Calculated properties

Formula & Space group & Functional & Absorption cross section per unit volume of a small sphere in water from 400 to 700 nm [μm²/μm³] & Absorption cross section per unit volume of a small sphere in water from 700 to 1350 nm [μm²/μm³] \\
\hline
Pt$_3$Cu$_2$Zn & P$\bar{3}$m1 & r2SCAN & 17 & 4.7 \\
LaMg$_4$Zn & P$\bar{6}$2m & r2SCAN & 19 & 4.0 \\
BaCuInSn$_2$ & Imm2 & r2SCAN & 13 & 5.0 \\
Sc$_2$NiRh$_3$ & R$\bar{3}$m & r2SCAN & 12 & 3.4 \\
BaSr2CaPt & P4/mmm & r2SCAN & 38 & 9.5 \\
Sc2AuSi2 & P4/mbm & r2SCAN & 14 & 5.3 \\
LiPtGa2 & Fm-3m & r2SCAN & 23 & 4.8 \\
ScIrPtIn & I$\bar{4}$m2 & r2SCAN & 16 & 3.7 \\
Zr$_2$TaRu$_5$Si$_2$ & P4/mbm & r2SCAN & 7.2 & 2.8 \\
Sr$_2$MgPd$_2$Zn & Ibam & r2SCAN & 31 & 4.4 \\
Y$_3$Cu$_2$Ag$_3$ & P$\bar{6}$2m & r2SCAN & 27 & 5.9 \\
Sc$_{10}$C$_3$Sb$_4$ & I4/mmm & r2SCAN & 13 & 11 \\